{"formula": "trigonal calcium scandium copper silicide CaScCu₂Si₂", "sg": "P3̄m1", "xc": "SevenNet-0 (machine-learned potential)", "bulk modulus [GPa]": 75}
{"formula": "Ca3WO6", "sg": "R-3", "case": "interstitial H", "xc": "r2SCAN with HSE06 band edges", "ZPL position for hole capture by a center of charge 0 [eV]": 3.64, "Franck–Condon shift for hole capture at charge 0 [eV]": 1.05, "mean energy of the phonons coupled to hole capture by a centre of charge 0 [meV]": 78, "lower limit on the Huang–Rhys factor for hole capture by a center of charge 0": 13.5, "classical nonradiative hole-trapping barrier (defect charge 0 before capture) [eV]": 1.59, "emission peak energy for radiative hole capture in charge state 0 [eV]": 2.59}
{"formula": "tetragonal Mn(dca)2", "sg": "P4₂/mnm", "xc": "DFT-r2SCAN", "electron band mass [m_e]": 3.60}
{"formula": "tetragonal intermetallic Cu₄Ru₂NiAl₉", "sg": "P4mm", "xc": "PET-OMat-S (machine-learned potential)", "remark": "without LO-TO splitting", "highest-frequency Γ mode without LO–TO splitting [cm-1]": 366}
{"formula": "monoclinic scandium indium aluminum nitride Sc₂InAlN₄", "sg": "P2/m", "xc": "DFT-r2SCAN", "lattice parameter a [Å]": 5.373, "cell length b [Å]": 3.164, "c-axis lattice parameter [Å]": 5.479, "density ρ [g/cm^3]": 5.445, "mean NN distance [Å]": 2.183, "∠(a, c) of the conventional cell [deg]": 109.6}
{"formula": "YIn3S6", "sg": "P21/m", "case": "Fe on In's site, site 2e at 0.98 0.25 0.7", "xc": "r2SCAN with HSE06 band edges", "remark": "further charges may be stable", "zero-phonon transition energy for electron capture by the q = +3 defect [eV]": 1.45, "relaxation energy E_rel (electron capture, initial charge +3) [eV]": 0.25, "mean energy of the phonons coupled to electron capture by a center of charge +3 [meV]": 25, "classical NMP barrier (e⁻ capture, initial charge state +3) [eV]": 1.47, "PL peak position for radiative electron capture by the +3 charge state [eV]": 1.20, "PL FWHM (300 K, electron capture, initial charge +3) [eV]": 0.28}
{"formula": "ZB indium monophosphide", "case": "O-H pair (O_P–Hᵢ)", "xc": "DFT-HSE06", "remark": "O_P–H_i(0) has rearranged away from the named sites", "charge-state transition level (2+/0) referenced to the VBM [eV]": 0.80, "charge-state transition level (2+/0) under the CBM [eV]": 0.55}
{"formula": "zinc-blende ZnSe", "sg": "F-43m", "case": "vacancy of Zn next to interstitial H", "xc": "DFT-HSE06", "remark": "the host may rearrange around v_Zn–H_i(+1)", "E_bind for V_Zn⁰ + Hᵢ⁺ → (V_Zn-Hᵢ)⁺ (isolated defects minus complex) [eV]": 1.19}
{"formula": "amorphous Mo60Si40", "xc": "DFT-r2SCAN", "remark": "a learned potential made the glass; this method failed its lab check", "κ_total at 300 K [W/mK]": 4.97, "electronic contribution to the thermal conductivity at 300 K [W/mK]": 4.30, "lattice thermal conductivity at 300 K [W/mK]": 0.67}
{"formula": "tetragonal chromium technetium manganese hydride Cr₄TcMn₅H₁₀", "sg": "P4/mmm", "case": "double counting: fixed, bands: r2scan, kelvin: 600", "xc": "r2SCAN+DMFT at 600 K with a fixed double counting, paramagnetic", "DMFT-calculated electronic gap of the paramagnet [eV]": 0.0, "maximum single-axis long-lived local moment of the paramagnetic phase from DMFT [μB]": 0.99, "largest unscreened (instantaneous) local moment along one axis within DMFT [μB]": 2.27}
{"formula": "F4̄3m AlP(110)/F4̄3m AlSb(110) heterojunction", "xc": "r2SCAN+rVV10 with HSE06 band edges", "valence band offset of AlP with respect to AlSb [eV]": -1.14, "conduction band offset of AlP with respect to AlSb [eV]": -0.42}
{"formula": "rhombohedral MgBa₂C₆O₆N₆", "sg": "R3̄", "case": "Mg-on-Ba antisite defect (Mg_Ba)", "xc": "r2SCAN with HSE06 band edges", "zero-phonon transition energy for electron capture by the q = +1 defect [eV]": 4.57, "relaxation energy E_rel (electron capture, initial charge +1) [eV]": 1.05, "mean energy of the phonons coupled to electron capture by a center of charge +1 [meV]": 124, "classical NMP barrier (e⁻ capture, initial charge state +1) [eV]": 2.97, "PL peak position for radiative electron capture by the +1 charge state [eV]": 3.53, "PL FWHM (300 K, electron capture, initial charge +1) [eV]": 0.85}
{"formula": "tetragonal calcium cobalt nitride CaCoN", "sg": "P4/mmm", "xc": "DFT-r2SCAN", "bulk modulus [GPa]": 104}
{"formula": "tetragonal intermetallic Mn₂Fe", "sg": "I4/mmm", "xc": "DFT-r2SCAN", "mean net atomic charge of Mn from Bader analysis [e]": 0.12, "mean net atomic charge of Fe from Bader analysis [e]": -0.25}
{"formula": "rhombohedral GaSiSe", "sg": "R3̄m", "xc": "r2SCAN+rVV10", "distance to the convex hull [meV atom⁻¹]": 4, "E_coh per atom [eV atom⁻¹]": 3.96, "density ρ [g/cm^3]": 4.22}
{"formula": "monoclinic strontium copper bismuth telluride SrCuBiTe₃", "sg": "P2₁/m", "case": "on the lattice of BaCuBiTe3", "xc": "SCAN0", "theoretical band gap [eV]": 1.9}